Simulation summary

Hf1 N2 Sc1 [R-3m, no. 166], wavelength: 633, thickness: 10 by DFT-r2SCAN → minimum plasma energy over polarizations 6.73 eV, ratio of the second-largest to the largest principal plasma energy 0.98, optical transmission window width above the lowest-energy plasmon 0.49 eV, 633 nm reflectivity 90 %, −ε′/ε″ (633 nm) 7.03, CIELAB L* 89
a-SiO2/largely crystalline HfO2 stack with a dipole layer of 75% Y/25% Ga oxide by DFT-r2SCAN (remark: a learned potential made the glass) → shift in threshold voltage -0.229 V, extra thickness 2.409 Å, energy per cation with respect to the bulk crystalline oxide 0.007 eV
C3 Ge7 Si2 [P3m1, no. 156] by DFT-PBEsol → density of states within about 0.4 eV of the Fermi energy 0.205 states/eV per atom
Bi3CmO6 [R3, no. 146] by DFT-r2SCAN → effective hole mass parallel to the ab plane 1.1 mₑ, m*h,∥c 8.2 mₑ
P4/mmm MnAl(001) on Fm-3m HfN(100) by r2SCAN+rVV10 → W_sep 2.10 J/m^2, shortest nearest-neighbour distance across the interface 2.27 Å, work function of MnAl minus that of HfN 1.66 eV
Ba1 O8 P2 Zn2 [P21/c, no. 14], V_Ba center by r2SCAN with HSE06 band edges (remark: further charges may be stable) → number of singly occupied orbitals in the -1 charge state 1, number of singly occupied orbitals in the -2 charge state 0.00
ordered Ba0.5Ca0.5O [Pnma, no. 62], V_O center, 4c position, (x, y, z) = (0.16, 0.25, 0.75) by r2SCAN with HSE06 band edges (remark: further charges may be stable) → no-phonon line energy for hole trapping by the defect in charge state +1 2.34 eV, lattice relaxation energy for hole capture by the +1 charge state 0.79 eV, mean phonon energy of the q → q + 1 hole-capture transition with q = +1 43 meV, lower-bound Huang-Rhys factor for capture of a hole by the defect with charge +1 18.4, crossing-point barrier for nonradiative multiphonon hole capture by the center in charge state +1 0.77 eV, vertical emission energy for radiative hole capture by the +1 state 1.55 eV
Be2 N2 Zn1 [R-3m, no. 166] by DFT-r2SCAN → K0 171 GPa
VAs3O9 [Cc] by r2SCAN+U shifted to the HSE06 gap → photon energy at which the direct absorption coefficient reaches 1 μm⁻¹ 3.62 eV, computed absorption threshold measured from the band-gap energy 0.24 eV, photon energy at which the direct absorption coefficient reaches 10 μm⁻¹ 5.55 eV, optical absorption coefficient for vertical transitions at a wavelength of 589 nm 0.00 per μm, ideal solar cell efficiency η (thickness L = 0.5 μm, direct absorption) 0.6 %
Ca1 La2 Zn1 [P4/mmm, no. 123], ε_biax = +0.8% in the (100) plane by DFT-r2SCAN (remark: without LO-TO splitting) → top zone-centre optical mode 133 cm-1
F6 Sn1 Zn1 [R-3, no. 148], V_F center by r2SCAN with HSE06 band edges → number of singly occupied orbitals in the +1 charge state 0.00, number of singly occupied orbitals in the 0 charge state 1, number of singly occupied orbitals in the -1 charge state 0.00
Mo1 O3 [R3c, no. 161] by DFT-r2SCAN → NLO coefficient d_powder 34.1 pm/V, maximum SHG coefficient d for parallel pump and harmonic polarizations 45.0 pm/V, Miller coefficient 0.452 pm/V
Mn2 Ta1 Te6 [C2/m, no. 12] by r2SCAN+rVV10 → shear elastic modulus 16.7 GPa, Young modulus 42.9 GPa, Poisson's ratio 0.28, ρ_calc 7.16 g cm⁻³, K 31.4 GPa, universal anisotropy factor AU 1.5
Ba4 F19 Mg6 [I23, no. 197] by DFT-r2SCAN → ρ_calc 4.15 g cm⁻³
celestine (SrSO4) [Pnma] by DFT-r2SCAN (remark: has imaginary modes) → frequency of the highest phonon mode 1263 cm-1, ωLO,max at Γ 1263 cm-1
non-crystalline SiZrOxNy (Si:Zr = 92:8, O:N = 83:17) by r2SCAN+rVV10 (remark: a learned potential made the glass) → average N Born effective charge Z* -2.09 e, average O Born effective charge Z* -1.77 e, average Si Born effective charge Z* 3.30 e, average Zr Born effective charge Z* 4.26 e
Tl3PO4 [P63] by DFT-r2SCAN → highest LO frequency of the IR-active modes 1027 cm-1
Al1 V2 [I4/mmm, no. 139] by PET-OMat-S (machine-learned potential) → atomic volume 14.3 Å³/atom
Cd1 O5 Se2 [C2/c, no. 15], holes by r2SCAN + spin-orbit coupling → maximum PF/τ at 300 K 16 ×10¹⁰ W/(m K² s), maximum PF/τ at 600 K 25 ×10¹⁰ W/(m K² s), maximum PF/τ at 900 K 29 ×10¹⁰ W/(m K² s)
B6 O13 Zn4 [I-43m, no. 217], Be_B center by r2SCAN with HSE06 band edges (remark: further charges may be stable) → (0/-) level relative to the valence band maximum 1.74 eV, (0/-) level's depth below the conduction band minimum 3.74 eV
Fr2Mg3H8 [C2/m] by DFT-r2SCAN → conduction-band density-of-states effective mass 0.45 mₑ, 300 K effective density of conduction-band states NC 7.7e+18 cm^-3, ΔE to next CB 1.12 eV, valence-band hole effective mass 1.5 mₑ, valence-band density-of-states effective mass 3.0 mₑ, effective density of states in the valence band at 300 K 1.3e+20 cm^-3
LuAl3C3 [P63/mmc] by HSE06 + spin-orbit coupling → Seebeck coefficient Sa of the undoped material at 600 K -512 μV/K, Seebeck coefficient Sa of the undoped material at 900 K -381 μV/K, intrinsic Scc(600 K) 429 μV/K, intrinsic Scc(900 K) 293 μV/K
InAl2P3 [Cc], interstitial P by r2SCAN with HSE06 band edges (remark: further charges may be stable) → zero-phonon line (ZPL) for electron capture at q = +1 1.23 eV, relaxation energy for electron capture in charge state +1 0.86 eV
La1 O8 V2 Y1 [I-4m2, no. 119] by DFT-PBEsol → electron effective mass m* 1.15 mₑ